First-principles data

At the DFT (r2SCAN) level, a (1 0 1) slab of CaBi2O6 in P42/mnm (terminated by O over BiO) shows an outer atoms move out from slab middle (O) of 0.24 Å.

According to DFT (r2SCAN), the (001) surface of Ca3Zn2Sn4 in C2/m (ending in ZnSn over Ca) has an outer atoms move out from slab middle (Sn) of 0.25 Å and an outer atoms move out from slab middle (Zn) of -0.64 Å.

According to DFT (r2SCAN), a (10-10) slab of LaYCu2Si2 in P-3m1 (terminated by CuSi over LaY) has an outer atoms move out from slab middle (Cu) of -0.15 Å and an outer atoms move out from slab middle (Si) of -0.15 Å.

According to DFT (r2SCAN), a (1 1 0) slab of A15 Ti3Au (terminated by a half layer of Au over Ti) has an outer atoms move out from slab middle (Au) of -0.18 Å.

According to DFT (r2SCAN), a (0 0 1) slab of orthorhombic perovskite TbRhO3 (terminated by 2 O over O) has an outer atoms move out from slab middle (O) of -0.14 Å.

According to DFT (r2SCAN), a (0 1 1) slab of La2Sc2O5 in Imma (terminated by a half layer of ScO2 over La) has an outer atoms move out from slab middle (Sc) of -0.13 Å.

According to DFT (r2SCAN), a (1 1 1) slab of perovskite-type PrRh3B (terminated by a half layer of B over PrRh3) has an outer atoms move out from slab middle (B) of -0.27 Å.

According to r²SCAN+rVV10, the (001) surface of Mg2TeSe in I-42d (ending in half a plane of Mg over TeSe) has an outer atoms move out from slab middle (Mg) of -1.74 Å.